DFT results

Compound, Space group, Functional, ΔE_hull [meV atom⁻¹], Cohesive energy [eV per atom], DOS at the Fermi level [per eV per atom], Bare electronic specific heat coefficient γ [mJ/(mol K²)], Calculated density [g/cc]
MoMnGaC, P6₃mc, r²SCAN, 54, 4.97, 0.44, 4.12, 7.86
MnPd₄Ag₃, I4/mmm, r²SCAN, 29, 3.72, 0.32, 5.92, 10.59